{"formula": "CSi7", "sg": "Pmm2, no. 25", "xc": "HSE06", "volume of the unit cell (Z = 1) [Å³]": 137.6}
{"formula": "hafnium tungsten titanium oxide (HfWTi2O8)", "sg": "Pmmm, no. 47", "xc": "PET-OMat-S (machine-learned potential)", "unit-cell volume [Å³]": 140.2, "number of formula units Z": 1}
{"formula": "body-centered cubic Nb", "xc": "PBE", "volume of the conventional unit cell [Å³]": 36.16, "number of atoms in the cell": 2}
{"formula": "cerium titanium germanide (CeTiGe2)", "sg": "Pbcm, no. 57", "xc": "r2SCAN", "unit cell volume (16 atoms) [Å³]": 336.5}
{"formula": "TiIrGa5 intermetallic", "sg": "P4/mmm, no. 123", "xc": "r2SCAN", "conventional cell volume (Z = 1) [Å³]": 113.1, "volume per atom [Å³]": 16.16}
{"formula": "TaWMo2P4", "sg": "Pmm2", "xc": "r2SCAN", "unit cell volume (8 atoms) [Å³]": 118.1}
{"formula": "NbPt2 intermetallic", "sg": "Immm, no. 71", "xc": "PBE", "conventional cell volume (6 atoms) [Å³]": 97.11, "volume per atom [Å³]": 16.19}
{"formula": "TbIrSi3", "sg": "I4mm", "xc": "r2SCAN", "cell volume V (Z = 2) [Å³]": 170.6, "volume per atom [Å³]": 17.06}
{"formula": "LaNiSn intermetallic", "sg": "P6_3/mmc, no. 194", "xc": "LDA", "volume of the unit cell [Å³]": 133.6, "number of atoms in the cell": 6}
{"formula": "InGaBi2 intermetallic", "sg": "P3m1, no. 156", "xc": "optB88-vdW", "unit cell volume [Å³]": 148.2, "number of formula units Z": 1}
{"formula": "Zr7Sn16TcO47F", "sg": "Cm", "xc": "PBE0", "cell volume (Z = 2) [Å³]": 1751, "volume per atom [Å³]": 12.16}
{"formula": "Ge5PbTe6", "sg": "P3m1, no. 156", "xc": "r2SCAN+rVV10", "unit-cell volume [Å³]": 352.4, "number of formula units Z": 1, "volume per atom [Å³]": 29.37}
{"formula": "Al4AsN2P", "sg": "Pmm2, no. 25", "xc": "PBEsol", "unit cell volume (8 atoms) [Å³]": 121.1}
{"formula": "scandium aluminum silver selenide (ScAl4AgSe8)", "sg": "R3m, no. 160", "xc": "HSE06", "volume of the conventional unit cell (hexagonal axes, Z = 3) [Å³]": 947.3, "volume per atom [Å³]": 22.55}
{"formula": "barium titanium lead oxide (Ba2TiPbO6)", "sg": "P4/mmm, no. 123", "xc": "PBE", "cell volume (10 atoms) [Å³]": 146.8}
{"formula": "Ba2Ge3Si", "sg": "Imm2, no. 44", "xc": "PBEsol", "cell volume [Å³]": 322.1, "number of formula units Z": 2, "volume per atom [Å³]": 26.84}
{"formula": "CoNiAl2 intermetallic", "sg": "I4/mmm, no. 139", "xc": "revTPSS", "volume of the conventional unit cell [Å³]": 183.9, "number of formula units Z": 4}
{"formula": "La2YMg intermetallic", "sg": "Pmmm, no. 47", "xc": "MS0", "unit cell volume (4 atoms) [Å³]": 131.2}
{"formula": "calcium phosphide (Ca5P8)", "sg": "C2/m, no. 12", "xc": "r2SCAN", "conventional cell volume (26 atoms) [Å³]": 585.0}
{"formula": "barium magnesium germanide (BaMgGe)", "sg": "P4/nmm, no. 129", "xc": "rev-vdW-DF2", "conventional cell volume (Z = 2) [Å³]": 169.9}
{"formula": "NbSe5Te3W3", "sg": "P3m1, no. 156", "xc": "r2SCAN+rVV10", "volume of the unit cell (12 atoms) [Å³]": 273.7}
{"formula": "2H-NbSe2", "xc": "r2SCAN+rVV10", "unit-cell volume [Å³]": 135.7, "number of atoms in the cell": 6}
{"formula": "titanium gallium selenide (Ti6Ga2Se)", "sg": "Fm-3m, no. 225", "xc": "PBEsol", "cell volume V (36 atoms) [Å³]": 622.3, "volume per atom [Å³]": 17.29}
{"formula": "MoS2Se2Te2W2", "sg": "Cm, no. 8", "xc": "rev-vdW-DF2", "cell volume [Å³]": 382.9, "number of atoms in the cell": 18}
{"formula": "Ti2C", "sg": "Fd-3m", "xc": "PET-MAD-S 1.6 (machine-learned potential)", "unit cell volume (48 atoms) [Å³]": 637.8, "volume per atom [Å³]": 13.29}
{"formula": "cobalt indium oxide (CoInO4)", "sg": "P2_1/c, no. 14", "xc": "r2SCAN", "unit cell volume [Å³]": 127.0, "number of atoms in the cell": 12, "volume per atom [Å³]": 10.58}
{"formula": "barium magnesium telluride (BaMgTe2)", "sg": "P4/mmm, no. 123", "xc": "vdW-DF-C09", "cell volume (4 atoms) [Å³]": 143.2}
{"formula": "Ba3SrO4", "sg": "Cmmm", "xc": "HSE06", "unit-cell volume [Å³]": 322.3, "number of formula units Z": 2}
{"formula": "AsGa6NP4", "sg": "R3, no. 146", "xc": "r2SCAN+D3(BJ)+SOC", "volume of the unit cell (hexagonal axes) [Å³]": 668.4, "number of atoms in the cell": 36, "volume per atom [Å³]": 18.57}
{"formula": "NbSeSI2", "sg": "P-1", "xc": "rVV10", "volume of the conventional unit cell (Z = 2) [Å³]": 300.0}
{"formula": "ZrHf2Se4Te2", "sg": "P3m1", "xc": "rev-vdW-DF2", "unit cell volume (9 atoms) [Å³]": 238.9}
{"formula": "Li3PS4", "sg": "Cm, no. 8", "xc": "r2SCAN", "volume of the conventional unit cell [Å³]": 317.9, "number of formula units Z": 2}